Formula & Space group & Case & Theory & Remark & Result \\
\hline
MnTi(BO$_3$)$_2$ & No. 148 & for T = 300 K & r²SCAN+U & - & median heat-carrier MFP 25 nm; median group velocity of heat-carrying phonons 4.1 km s⁻¹; median relaxation time τ of the heat carriers 5.2 ps \\
Mg$_4$HfN$_4$ & No. 82 & - & DFT-r2SCAN & - & calculated E$_{gap}$ 1.49 eV \\
Mg3Mn2Al18 & Fd-3m & - & DFT-r2SCAN & - & volume scaling exponent of the magnetic moment 2.79; bulk modulus B 79.9 GPa \\
Cu2HgSiTe3S & Cm & (11-1) surface, ending in half a plane of Hg over Te, from the bulk band edges & DFT-HSE06 & - & surface electron affinity (EA) 4.04 eV \\
Gd$_7$LuO$_{12}$ & No. 24 & - & DFT-r2SCAN & - & enthalpy of formation -3.73 eV/atom \\
ZrCuSiAs-type LaZnAsO & - & O vacancy, in the growth limit that most favours this defect & r²SCAN with HSE06 band edges & further charges may be stable & defect formation enthalpy with the Fermi energy at midgap 1.11 eV \\
ZrCu2 & I4/mmm & - & DFT-r2SCAN & - & absorption cross section per unit volume of a small sphere in water from 400 to 700 nm 15 μm²/μm³; absorption cross section per unit volume of a small sphere in water from 700 to 1350 nm 4.1 μm²/μm³ \\
Cu$_2$CdSiTe$_3$Se & No. 8 & - & DFT-PBEsol & - & Hill shear modulus 23.52 GPa; isotropic Young's modulus in the Voigt–Reuss–Hill (VRH) scheme 62.28 GPa; ν$_{VRH}$ 0.324; longitudinal wave velocity of the polycrystalline aggregate 3.928 km s⁻¹; aggregate shear-wave velocity V$_S$ 2.004 km s⁻¹ \\
P$_2$TeO$_6$F$_2$ & No. 147 & - & r²SCAN+rVV10 shifted to the HSE06 gap & - & n$_∞$ 1.77; optical permittivity ε$_{opt}$ 3.12; real part of the complex refractive index at 589 nm 1.81; birefringence Δn at long wavelengths 0.060; birefringence (λ = 589 nm) 0.067; Abbe number (ν$_d$) 27 \\
Cu$_2$MnGeS$_4$ & No. 121 & for T = 600 K & DFT-r2SCAN & - & κ$_L$ ∥ a (within one 100 nm grain) 2.0 W m⁻¹ K⁻¹; lattice thermal conductivity κ$_L$ of an individual 100 nm crystallite along the b axis 2.0 W m⁻¹ K⁻¹; lattice thermal conductivity along the c axis within a single 100 nm grain 1.7 W m⁻¹ K⁻¹ \\
Ca$_2$In$_9$Sn & No. 123 & - & DFT-r2SCAN & - & real part of the dielectric function at 633 nm -32; dielectric loss factor ε″ at 633 nm wavelength 17 \\
KH$_2$PO$_3$S & No. 8 & for T = 300 K & DFT-r2SCAN & - & median heat-carrier MFP 4.3 nm; median group velocity of heat-carrying phonons 2.4 km s⁻¹; median relaxation time τ of the heat carriers 2.1 ps \\